C6H12Li2O12S2 in P-1 by HSE06 -> high-frequency dielectric constant ε$_{∞}$ 2.61, refr. index 1.62, n$_{max}$ − n$_{min}$ 0.230, reflectance in the transparent region below the gap 0.055, electronic polarisability 25.0 Å³ per formula unit
hexagonal Ba$_{6}$Y$_{2}$Ti$_{4}$O$_{17}$ in P6$_{3}$/mmc by r2SCAN -> electric field gradient V$_{zz}$ at Y -4.58 ×10²¹ V/m², η of the EFG at Y 0.00